| crystal | space group | case | method | result |
|---|---|---|---|---|
| GeNb3S6 | P63/mcm | - | r2SCAN+rVV10 | bulk modulus K 70 GPa |
| MgCu2-type Fe2Y | - | - | vdW-DF2 | E_form -0.13 eV/atom |
| Ta4MoSe9S | R3m | - | r2SCAN+rVV10 | DOS at EF with SOC 0.45 per eV per atom |
| AsNb | P-6m2, No. 187 | - | r2SCAN+rVV10 | E_form -0.81 eV/atom |
| O10Pa4V | R-3m, No. 166 | - | r²SCAN | mean net atomic charge of Pa from Bader analysis 2.78 e; mean net atomic charge of V from Bader analysis 1.88 e; mean net atomic charge of O from Bader analysis -1.30 e |
| Ta4WSe10 | - | sheet | rMS-RPBEl | density of states N(E) averaged over approximately EF ± 0.4 eV 0.445 states/eV per atom |
| Hg2ZnSTe2 | I-4m2 | (100) surface, 4.3 Å film | HSE06 | surface electron affinity χ 3.81 eV |
| Fe3Hf2Ta | P4/mmm, No. 123 | - | r²SCAN | magnitude of the Ta quadrupole coupling constant 347 MHz; maximum tantalum nuclear quadrupole resonance (NQR) frequency 74.2 MHz |
| SrO2 | Immm | on the lattice of CaO2 | HSE06 | wavenumber of the lowest-lying optical phonon at the Brillouin zone centre (negative if imaginary) 257.3 cm⁻¹ |
| Cu8Y3Zn | R3m, No. 160 | - | r²SCAN | mean net atomic charge of Y from Bader analysis 1.56 e; mean net atomic charge of Cu from Bader analysis -0.56 e; mean net atomic charge of Zn from Bader analysis -0.18 e |
| post-perovskite GeMgO3 | - | point defect In(Ge), 25% In | LDA | cell spin magnetic moment 1 μB; largest atomic spin magnetic moment 0.182 μB |
| LaNbO4 | Cmc21, No. 36 | - | r²SCAN | E_form -3.46 eV/atom |